Calculated properties

Within PBE+U, ErMn3Ni4O12 (space group Im-3, cubic) is found to have a volume of the conventional unit cell of 398.4 Å³ and a number of atoms in the cell of 40.
Ti4CoZn3 (space group P4/mmm, tetragonal) was studied in PBEsol, where its unit cell volume equals 114.6 Å³ and its number of atoms in the cell equals 8.
LiHg3 (space group P6_3/mmc, hexagonal) was studied in MACE-MPA-0 (machine-learned potential), where its volume of the unit cell (Z = 2) equals 180.2 Å³.
Within PET-OMat-S (machine-learned potential), InGaS3 (space group R3c, rhombohedral) is found to have a volume of the unit cell (hexagonal axes, Z = 6) of 624.6 Å³.
Zr3TiO (space group Pm-3m, cubic) was studied in HISS, where its volume of the unit cell (5 atoms) equals 89.34 Å³ and its volume per atom equals 17.87 Å³.
Within HSE03, IrCo2Ga3 (space group P4/mmm, tetragonal) (remark: doubtful) is found to have a unit cell volume of 77.00 Å³ and a number of atoms in the cell of 6.
Within r2SCAN, post-perovskite NaIrO3 is found to have a unit cell volume of 223.0 Å³, a number of formula units Z of 4 and a volume per atom of 11.15 Å³.
Within r2SCAN, Zr2Mn3Ni4 (space group C2/m, monoclinic) is found to have a cell volume V of 250.0 Å³ and a number of atoms in the cell of 18.
Cu6Te2Se (space group P-3m1) was studied in r2SCAN, where its cell volume V (18 atoms) equals 335.3 Å³.
Within r2SCAN, osbornite (titanium(III) nitride) is found to have a conventional cell volume of 76.24 Å³ and a number of formula units Z of 4.
NdMg2Pt3Ga3 (space group Amm2) was studied in r2SCAN, where its cell volume V (18 atoms) equals 329.0 Å³.
Within r2SCAN, La2GeO4(CO3) (space group P-1, triclinic) is found to have a cell volume V (22 atoms) of 293.9 Å³.
FeIn3 (space group P4_2/mnm, tetragonal) was studied in r2SCAN+rVV10, where its unit cell volume (Z = 4) equals 342.6 Å³.
Within PET-OMAD-S (machine-learned potential), SbTe4 (space group P4/mcc, tetragonal) is found to have a conventional cell volume of 309.1 Å³, a number of atoms in the cell of 10 and a volume per atom of 30.91 Å³.
Within r2SCAN+rVV10, KSrAs (space group Pnma, orthorhombic) is found to have a volume of the conventional unit cell (Z = 4) of 400.4 Å³ and a volume per atom of 33.37 Å³.
trisilver phosphate (space group P-43n, cubic) was studied in r2SCAN, where its cell volume (Z = 2) equals 218.1 Å³.
Within MACE-MPA-0 (machine-learned potential), B2 CoZr (remark: not the ground state) is found to have a unit cell volume (2 atoms) of 32.57 Å³.
rocksalt lanthanum monoarsenide (space group Fm-3m, cubic) was studied in r2SCAN, where its conventional cell volume equals 238.5 Å³ and its number of formula units Z equals 4.
LaMg4Ge3 (space group P4/mmm, tetragonal) was studied in MS1, where its conventional cell volume equals 175.7 Å³ and its number of atoms in the cell equals 8.
Within r2SCAN+U, KVMoF6 (space group Ima2, orthorhombic) is found to have a conventional cell volume (36 atoms) of 645.8 Å³.
LaAgCdP2 (space group P3m1, trigonal) was studied in r2SCAN, where its unit-cell volume (5 atoms) equals 112.7 Å³ and its volume per atom equals 22.53 Å³.
Within r2SCAN, MgAgLa4HgSn (space group Pmmm, orthorhombic) is found to have a conventional cell volume (8 atoms) of 240.1 Å³.
Within r2SCAN+rVV10, indium(II) selenide (space group P-3m1, trigonal) is found to have a volume of the unit cell (4 atoms) of 117.8 Å³.
Within r2SCAN, Hf4MoIr3 (space group I4/mmm) is found to have a volume of the unit cell (16 atoms) of 278.6 Å³.
AgAlSi2S6 (space group P-4n2, tetragonal) was studied in PBE, where its unit cell volume (Z = 2) equals 489.6 Å³.
Within HSE06, FeIr2 (space group P-3m1, trigonal) is found to have a cell volume (Z = 1) of 41.04 Å³ and a volume per atom of 13.68 Å³.
ReVS4 (space group R3m) was studied in rev-vdW-DF2, where its unit-cell volume (hexagonal axes, 18 atoms) equals 299.6 Å³.
NiAs-type platinum monobismuthide (space group P6_3/mmc, hexagonal) was studied in MACE-MPA-0 (machine-learned potential), where its unit cell volume equals 94.50 Å³, its number of atoms in the cell equals 4 and its volume per atom equals 23.62 Å³.
Within PET-MAD-S 1.6 (machine-learned potential), ordered Ge0.2Si0.8C (space group Cm, monoclinic) is found to have a conventional cell volume of 213.1 Å³, a number of atoms in the cell of 20 and a volume per atom of 10.65 Å³.
Y2LuScS6 (space group C2/m, monoclinic) was studied in r2SCAN, where its volume of the conventional unit cell (Z = 2) equals 430.0 Å³.
Within PBE, BeZn3Te4 (space group Cc, monoclinic) is found to have a conventional cell volume (Z = 4) of 880.8 Å³.
Within r2SCAN, Nb5FeRu10B4 (space group P4/m, tetragonal) is found to have a unit cell volume (Z = 1) of 259.8 Å³ and a volume per atom of 12.99 Å³.